First-principles data

[PBEsol] CsCa4P2As (P4/mmm, No. 123): unit cell volume (8 atoms) = 271.0 Å³
[LDA] Ba4YSbO8 (Cmmm, No. 65): unit cell volume = 460.2 Å³, number of formula units Z = 2
[PBEsol] Si2Ge3C (Imm2, No. 44): unit cell volume = 213.2 Å³, number of atoms in the cell = 12
[r2SCAN] MnRuCuAl2 (I4mm, No. 107): unit cell volume (10 atoms) = 134.9 Å³
[PBE] α-tungsten trioxide (P4/ncc, No. 130): unit cell volume = 227.3 Å³, number of atoms in the cell = 16
[r2SCAN] LuVAsO (Pmma, No. 51): unit cell volume = 143.1 Å³, number of atoms in the cell = 8
[r2SCAN] CoRh5 (P4/mmm): unit cell volume (6 atoms) = 80.10 Å³
[SOGGA] CaPdAgZn (R3m, No. 160): unit cell volume (hexagonal axes) = 239.3 Å³, number of atoms in the cell = 12
[PET-MAD-S 1.6 (machine-learned potential)] MgZr2Ta (Cmmm, No. 65): unit cell volume (Z = 2) = 173.1 Å³
[LDA] cubic hafnium oxide: unit cell volume = 122.1 Å³, number of atoms in the cell = 12
[r2SCAN] SrLa3Mg4 (P4/mmm, No. 123): unit cell volume = 261.3 Å³, number of atoms in the cell = 8
[r2SCAN] CuGaAlPN4 (Pc, No. 7): unit cell volume (16 atoms) = 164.2 Å³
[r2SCAN+U] BiFe6O2(PO4)6 (Pm, No. 6): unit cell volume = 482.4 Å³, number of formula units Z = 1
[r2SCAN+D3(BJ)] CsNaZnO2 (C2/c, No. 15): unit cell volume (Z = 4) = 324.8 Å³
[r2SCAN] Ni3CdB2 (C2/m, No. 12): unit cell volume = 243.1 Å³, number of atoms in the cell = 24
[SevenNet-0+D3(BJ) (machine-learned potential)] yttrium orthoaluminate (R3m, No. 160): unit cell volume (hexagonal axes) = 189.7 Å³, number of formula units Z = 3
[PET-MAD-S 1.6+D3(BJ) (machine-learned potential)] Au2BrCl (I-4m2): unit cell volume = 416.2 Å³, number of formula units Z = 4, volume per atom = 26.01 Å³
[PBEsol] Zn2CdS2Se (P3m1): unit cell volume (6 atoms) = 107.2 Å³
[PET-OMAD-S (machine-learned potential)] Cd4Hg2S3Se3 (Cm, No. 8): unit cell volume (Z = 2) = 637.9 Å³
[PBEsol] Hf4ZrCN4 (R3m, No. 160): unit cell volume (hexagonal axes) = 348.2 Å³, number of formula units Z = 3, volume per atom = 11.61 Å³
[r2SCAN+U+rVV10] CeVI6 (P-31m, No. 162): unit cell volume (8 atoms) = 322.5 Å³
[r2SCANh] NaBi3O4Br2 (Amm2): unit cell volume = 390.2 Å³, number of formula units Z = 2
[HSE06+D3] Sn5W2S13 (P312, No. 149): unit cell volume = 870.8 Å³, number of formula units Z = 2
[PET-OMat-S (machine-learned potential)] CoNiAl5 (R3m, No. 160): unit cell volume (hexagonal axes) = 296.4 Å³, number of atoms in the cell = 21, volume per atom = 14.11 Å³